Formula & Symmetry & Method & Result \\
\hline
Na$_2$CuVF$_7$ & No. 62 & hybrid DFT (HSE06) & calculated direct band gap 2.99 eV \\
Na2ZnSiO4 & Pc & DFT (r2SCAN) & ion-clamped dielectric constant 2.63; ionic contribution to the dielectric constant 3.18; refr. index 1.62; birefringence 0.021; reflectance in the transparent region below the gap 0.056; electronic polarizability 8.39 Å³ per formula unit \\
ordered V$_2$Te$_{0.75}$Se$_{0.25}$ & No. 107 & r²SCAN+D3(BJ) & density 6.884 g/cm³; nearest-neighbor distance averaged over all atoms 2.614 Å; lattice constant a 4.509 Å; cell length c 20.63 Å; average nearest-neighbor distance around Se (CN = 5) 2.527 Å; average nearest-neighbor distance around Te (CN = 5) 2.770 Å \\
La$_2$RhGa$_8$ & No. 123 & DFT (r2SCAN) & DOS(E$_F$) 0.35 per eV per atom \\